DFT results

Formula; Symmetry; Method; Remark; Net magnetic moment [μB per formula unit]
UNiP₂; No. 129; r2SCAN+SOC; another spin order may be lower; 1.30
KAs; No. 19; PBE; -; 0.00
Y(OH)S; No. 62; r²SCAN; -; 0.00
SrPbSe₂; No. 123; r2SCAN+rVV10; -; 0.00
K₄LiCe₃S₈; No. 166; r2SCAN+rVV10; -; 1.00
MgMn₄O₅; No. 156; PBE+U; -; 0.00
Ac₂GaN₃; No. 36; r2SCAN+rVV10; -; 0.00
In₆B; No. 2; r²SCAN; -; 0.00
Zn2SiO4; I-42d; r²SCAN; -; 0.00
CICl4; I4/mmm; r2SCAN+D4; -; 0.00
GaBrCl₂; No. 12; rev-vdW-DF2; -; 0.00
CsBaInSe₃; No. 63; PBE; -; 0.00
Sr3Zr4V(AsO4)8; C2; r2SCANh; the magnetic order is undecided; 3.00
NaZr₂NbN₄; No. 65; r²SCAN; -; 0.00
VCr₂Pt₈; No. 71; r²SCAN; -; 0.00
Rb₂Pd₂S₃; No. 69; r2SCAN+rVV10; -; 0.00
SrCu₂P₂; No. 139; r²SCAN; -; 0.00
ThPt₂Al₂; No. 129; r²SCAN; -; 0.26
CoAl₂; No. 225; r²SCAN; -; 0.00
CePaCo₂P₂; No. 164; r²SCAN; -; 0.00
CdMnS₂; No. 160; PBEsol; not the ground state; 5.0
Sr3Nb5O15; P4/mbm; r²SCAN; -; 0.00
LiFeS₂; No. 160; r²SCAN; -; 0.00
La₁₄Ti₁₂O₄₅; No. 149; r2SCANh; -; 0.00
TaCrN₂; No. 174; PBE; another spin order may be lower; 1.12
Mn₂ZnH; No. 119; r²SCAN; -; 7.06
MnAu₃Sn₄; No. 156; r²SCAN; -; 4.29
iron(II) diphosphate; No. 12; HSE06; other calculations of this phase find no net moment; 8.00
KNaPuCl₆; No. 8; TASK; another spin order may be lower; 4.00
ThPaN₂; No. 123; r²SCAN; -; 0.00
BaV₆O₁₁; No. 63; r2SCAN+U; -; 10.00
HfV₂O₅; No. 36; r2SCAN+U; -; 0.00